Simulation summary

La5YTe6 (C2/m, monoclinic) was studied in r2SCAN+rVV10, where its electronic density of states N(E_F) with SO coupling equals 0.66 per eV per atom.